trigonal Co₆NiTa₂V₂ in P3m1, -3% equibiaxial strain in (0001) | r²SCAN | lattice constant a: 3.857 Å | length of lattice vector c: 10.08 Å | D_calc: 11.20 g/cm³ | average nearest-neighbour interatomic distance: 2.347 Å | shortest Co–X distance (X in the first shell): 2.228 Å | longest center-to-vertex distance in the Co coordination polyhedron: 2.896 Å
amorphous Zn43In30Ga27 oxide | r²SCAN+rVV10 (remark: a learned potential made the glass) | Cahill-Watson-Pohl minimum thermal conductivity at T = 300 K: 0.97 W/(m·K) | high-temperature amorphous limit of thermal conductivity (Cahill–Pohl): 1.1 W/(m·K) | longitudinal sound velocity: 5.22 km s⁻¹ | shear sound velocity: 2.61 km s⁻¹
BaP2TeO8 in C2/m | r²SCAN | n-type DOS effective mass: 3.3 m_0 | effective DOS N_c (T = 300 K): 1.5e+20 cm⁻³ | energy separation between the two lowest conduction bands: 0.94 eV | hole effective mass: 2.9 m_0 | hole DOS effective mass: 7.5 m_0 | valence band effective density of states N_v at 300 K: 5.1e+20 cm⁻³
rhombohedral Sr₂Pd₆SnP in R-3m | r²SCAN | reflectance at 450 nm: 47 % | reflectance at 550 nm: 52 % | reflectance at 633 nm: 53 % | reflectance at 650 nm: 52 %
HfNbZnIn in P4mm | HSE | formation energy per atom: -0.1 eV/atom
rhombohedral ordered Mg₀.₈Zn₀.₂S₀.₆Se₀.₄ in R3m, +0.5% equibiaxial strain in (0001) | GGA-PBEsol (remark: without LO-TO splitting) | highest-frequency Γ mode without LO–TO splitting: 390 cm^-1
monoclinic HfZr₄O in C2/c | r²SCAN | mean atomic volume: 20 A^3/atom
PtSn–Al₂O₃ interface | r²SCAN with HSE06 band edges (remark: a learned potential made the glass; doubtful) | φ_Bp: 3.86 eV
monoclinic Ti₅Nb₂Mn₉Zn₂ in C2 | r²SCAN | D_calc: 6.41 g/cm³ | E_coh per atom: 3.89 eV/atom | density of states at the Fermi level: 0.739 per eV per atom
tetragonal YTiGe in P4/nmm | r²SCAN | EFG V_zz (Ge): 1.68 ×10²¹ V/m² | Ge-site field-gradient asymmetry parameter: 0.00 | Ge NQCC (absolute value): 7.97 MHz | highest zero-field quadrupole resonance frequency of the Ge nuclei: 1.33 MHz
orthorhombic GaVS₄ in Pnc2 | r²SCAN | formation energy per atom: -0.6 eV/atom
cubic CuNbF₆ in Fm-3m | r²SCAN | average net Bader charge per Cu atom: 1.02 e | average net Bader charge per Nb atom: 3.09 e | average net Bader charge per F atom: -0.69 e